Simulation summary

r2SCAN gives the neutral point defect Vac(Al) in Cr4Al11 (P-1) (Al-rich chemical potentials, position 2i, (x, y, z) = (0.06, 0.8, 0.33)) a formation energy of 1.40 eV.